Calculated properties

Crystal  Space group  Theory  Result
NbWC  No. 129  GGA-PBEsol  in-plane ρλ product 8.714 10⁻¹⁶ Ω m²; out-of-plane (c-axis) ρλ product 7.665 10⁻¹⁶ Ω m²; Poisson's ratio (Voigt–Reuss–Hill average) 0.273; longitudinal wave speed cL in a polycrystal 6.384 km s⁻¹; aggregate shear-wave velocity VS 3.567 km s⁻¹; elastic Debye temperature θD 504.4 K
AlB2-type NbB2  No. 191  GGA-PBEsol  in-plane ρλ product 6.204 10⁻¹⁶ Ω m²; out-of-plane (c-axis) ρλ product 5.798 10⁻¹⁶ Ω m²